Computed values

crystal; space group; functional; result
ordered Zn2Sn0.5Ge0.5O4; F-43m, #216; DFT-r2SCAN; conventional cell volume (56 atoms) 612.7 Å³
Co5Pd; P-3m1, #164; EAM (force field); conventional cell volume (Z = 1) 71.57 Å³
Y3Sc2BN6; P2/m; DFT-r2SCAN; conventional cell volume (12 atoms) 152.2 Å³
BaCuRuO5; P4_2/mmc, #131; DFT-r2SCAN; conventional cell volume (16 atoms) 241.0 Å³